crystal	space group	system	theory	remark	result
half-Heusler YAuSn	-	H in an interstitial position (H_i)	the study of a defect (r2SCAN, against HSE06's band edges)	-	ΔHf of the defect at EF = E_VBM + Eg/2 in its most favorable growth limit 1.56 eV
TaCrRh6	No. 123	-	r2SCAN	metallic, and in good metals electrons carry most of the heat	B/G 1.72; longitudinal acoustic velocity 6.04 km/s; shear wave velocity 3.46 km/s; average sound velocity 3.84 km/s; ΘD 474 K; minimum lattice thermal conductivity 1.2 W/m-K
Mn3Pt12Al	No. 123	-	r2SCAN	-	Fermi-level DOS including spin-orbit effects 0.75 per eV per atom; atomization energy per atom with SOC 5.23 eV/atom
LaInS3	No. 62	-	r2SCAN	-	volume 22.2 A^3/atom